First-principles data

compound & space group & system & functional & remark & result \\
\hline
lisiguangite (BiCuPtS3) & - & CB electrons & r2SCAN + SOC & The undoped crystal's own electrons and holes change the coefficient by 10 μV/K or more up to 10¹⁹ per cm³ at 600 K and up to 10²⁰ at 900 K, and the second set's often at heavier doping and lower temperature too. Those values hang on the gap, and on giving electrons and holes the same relaxation time. r2SCAN usually makes a gap too narrow & thermopower at 300 K for a doping level of 1e+18 cm⁻³ -486 uV/K; thermopower at 300 K for a doping level of 1e+19 cm⁻³ -290 uV/K; thermopower at 300 K for a doping level of 1e+20 cm⁻³ -118 uV/K; thermopower at 300 K for a doping level of 1e+21 cm⁻³ -62 uV/K \\
Zr3Co2 & C2/m, no. 12 & - & r2SCAN meta-GGA & - & mean Bader basin volume V_Bader of Zr 17.0 Å^3; mean Bader basin volume V_Bader of Co 19.3 Å^3 \\